CaIr5P2 (space group Immm)
functional: DFT (r2SCAN)
imaginary dielectric function ε2 (interband only) at 3 eV: 15
imaginary dielectric function ε2 (interband only) at 5 eV: 8.6